DFT results

At the r²SCAN+rVV10 level, triclinic C₁₄H₁₈Cl₂CrN₂ [P1̄] shows a site moments (N) of -0.03 μB and a site moments (Cr) of 3.10 μB.

According to r2SCAN, the neutral N vacancy in orthorhombic HfTi₃N [Pmn2₁] (in the nitrogen-rich limit) has a formation energy of 4.5 eV.

According to r²SCAN+U, monoclinic Tl₃CaCu₂F₉ [C2] has a nearest neighbours (Cu–F) of 1.90 Å, a nearest neighbours (Ca–F) of 2.20 Å and a nearest neighbours (Tl–F) of 2.72 Å.

According to r2SCAN, orthorhombic LaYRh₂ [Amm2] has a calculated band gap of 0.0 eV.

At the r2SCAN level, the hexagonal GdNi₅(202̄1) surface [P6/mmm] shows a surface energy of 2.1 J/m².

At the r²SCAN+SOC level, holes in Ca6GaN5 [P63/mcm] (remark: The undoped crystal's own electrons and holes change the coefficient by 10 μV/K or more up to 10¹⁹ per cm³ at 900 K, and the second set's often at heavier doping and lower temperature too. Those values, of which some even have their sign reversed, hang on the gap, and on giving electrons and holes the same relaxation time. r2SCAN usually makes a gap too narrow) shows a highest power factor over relaxation time (900 K) of 11 ×10¹⁰ W/(m K² s).

At the r²SCAN+rVV10 level, AgGaSnSe4 [I-4] shows an elastic constant (C11) of 47.5 GPa, an elastic constant (C12) of 21.2 GPa, an elastic constant (C13) of 32.3 GPa, an elastic constant (C33) of 51.3 GPa, an elastic constant (C44) of 24.7 GPa and an elastic constant (C66) of 19.1 GPa.

According to r2SCAN, LaScMgIn [F-43m] has an interband ε2 (0.5 eV) of 9.0, an interband ε2 (0.75 eV) of 44, an interband ε2 (1 eV) of 37, an interband ε2 (1.25 eV) of 26, an interband ε2 (1.5 eV) of 26 and an interband ε2 (2 eV) of 23.

According to HSE06+SOC, electrons in Pt3Ge [I4/mcm] has a Seebeck coefficient at 300 K (doping 1e+18 per cm³) of 50 μV/K, a Seebeck coefficient at 300 K (doping 1e+19 per cm³) of 48 μV/K, a Seebeck coefficient at 300 K (doping 1e+20 per cm³) of 27 μV/K and a Seebeck coefficient at 300 K (doping 1e+21 per cm³) of -25 μV/K.

At the r²SCAN with HSE06 band edges level, Ga-site Mg in monoclinic Ca₂BiGaO₆ [P2₁/c] (chemical potential limit: equilibrium with host decomposition phases) (remark: further charges may be stable) shows a formation energy with Fermi level in mid gap of 1.11 eV.

According to r²SCAN+rVV10 and r²SCAN, monoclinic PbSe₃ [P2₁/m] has a mean electronic permittivity of 16.71.

At the PBEsol+DMFT level, TiIrCoAl [F-43m] shows a largest lasting moment of a d shell in the paramagnet of 0.706 μB, a largest instantaneous moment of a d shell of 1.543 μB and a mass enhancement of the quasiparticles of 2.200.

At the r2SCAN level, KGaH3BP2O10 [C2/c] shows a gap slope with pressure of 95.0 meV/GPa, a calculated gap slope with log volume of -6.17 eV, a calculated least direct gap slope with log volume of -6.17 eV and a hydrostatic bulk modulus of 65.0 GPa.

According to r2SCAN, tetragonal Fe₂TiSi [P4/mmm] has a plasma frequency of 0.70 eV, a rms Fermi velocity of 2.07 ×10⁵ m/s, a resistivity times mean free path of 300 ×10⁻¹⁶ Ω m², a lowest plasma frequency of 0.68 eV, a highest plasma frequency of 0.71 eV and a resistivity times mean free path along best axis of 216 ×10⁻¹⁶ Ω m².

At the r2SCAN level, monoclinic libethenite (Cu₂(PO₄)(OH)) (for T = 300 K) shows a median speed (heat carriers) of 2.2 km/s.

According to r2SCAN, hexagonal KEuP₃O₉ [P6̄c2] has an elastic constant (C11) of 59.5 GPa, an elastic constant (C12) of 26.4 GPa, an elastic constant (C13) of 32.8 GPa, an elastic constant (C33) of 62.5 GPa and an elastic constant (C44) of 8.2 GPa.